## TaPd2Se3 [P21/m]
r2SCAN+rVV10 results
strain ε of the layer when freed from the bulk: -0.2 %
interlayer distance in the bulk crystal: 6.27 Å
min. interlayer contact length: 3.39 Å

## hexagonal Rh₂SbTe₂ [#194]
r2SCAN+rVV10 results
strain ε of the layer when freed from the bulk: -1.1 %
interlayer distance in the bulk crystal: 8.21 Å
min. interlayer contact length: 3.51 Å

## trigonal V₂CTe₂ [#164]
r2SCAN+rVV10 results
strain ε of the layer when freed from the bulk: 0.0 %
interlayer distance in the bulk crystal: 9.54 Å
min. interlayer contact length: 4.11 Å

## rhombohedral AlCuCaBa [#160]
r2SCAN+rVV10 results
strain ε of the layer when freed from the bulk: 2.2 %
interlayer distance in the bulk crystal: 7.99 Å
min. interlayer contact length: 4.50 Å